* CaHfAl$_{5}$Sb$_{5}$ in Cm: DFT (PBEsol) volume of the unit cell 544.2 Å³, number of atoms in the cell 24
* LiBi in R$\bar{3}$m: TPSS cell volume (hexagonal axes, 6 atoms) 142.1 Å³, volume per atom 23.69 Å³
* InAlHfO$_{5}$ in P$\bar{1}$: r²SCAN+rVV10 volume of the conventional unit cell (Z = 4) 396.2 Å³, volume per atom 12.38 Å³
* NiGeF$_{6}$ in R$\bar{3}$: DFT (r2SCAN) cell volume (hexagonal axes) 274.7 Å³, number of atoms in the cell 24